## DyPdSb (P63mc)
r²SCAN + SOC results
remark: The undoped crystal's own electrons and holes change the coefficient by 10 μV/K or more up to 10²⁰ per cm³ at 300 K, up to 10²⁰ at 600 K and up to 10²⁰ at 900 K, and the second set's often at heavier doping and lower temperature too. Those values, of which some even have their sign reversed, hang on the overlap, and on giving electrons and holes the same relaxation time. In the DFT code and without spin-orbit coupling, HSE06 gives these bands no gap
undoped Seebeck coefficient (300 K): -14 μV/K
undoped Seebeck coefficient (600 K): -9 μV/K
undoped Seebeck coefficient (900 K): -4 μV/K

## C2H8ClNOGe (P-1), at 1.5 GPa
rVV10 results
mean electron effective mass: 1.15 m_e

## MnCo2 (Cmcm, no. 63), (0 0 1) face, outermost layer MnCo2, subsurface MnCo2
DFT-r2SCAN results
surface energy: 2.35 J/m2

## TlCuPuSe2S (P21/m, no. 11)
r²SCAN+rVV10 results
formation energy: -1.05 eV/atom

## YMgAl (Imma, no. 74)
MS2 results
volume: 22.6 Å³/atom

## CuCPS (Pm, no. 6)
DFT-HSE06 results
calculated band gap: 1.03 eV

## Ta3V2Ga3 (P63/mcm)
DFT-r2SCAN results
nearest neighbours (V–V): 2.52 Å
nearest neighbours (V–Ga): 2.61 Å
nearest neighbours (Ta–Ga): 2.67 Å

## stannite Cu2MnSnS4 (I-42m, no. 121), +0.5% biaxial strain in the (110) plane
PET-OMat-S (machine-learned potential) results
lowest optical phonon at the zone centre (negative if imaginary): 71.24 cm⁻¹

## KCuBr2F (P21/m, no. 11)
r²SCAN+U+rVV10 results
energy above hull: 47 meV/atom
density: 4.10 g/cm³

## Mg3PtIn (Pmmn, no. 59)
DFT-r2SCAN results
permittivity at 633 nm (ε1): -15
permittivity at 633 nm (ε2): 15

## Mg8In2Ga3 (Cmmm)
DFT-r2SCAN results
absorption of a small sphere in water (400 to 700 nm): 10 μm²/μm³
absorption of a small sphere in water (700 to 1350 nm): 4.4 μm²/μm³

## GaAl2B2P3N2 (Imm2, no. 44)
DFT-PBEsol results
volume: 12.9 Å³/atom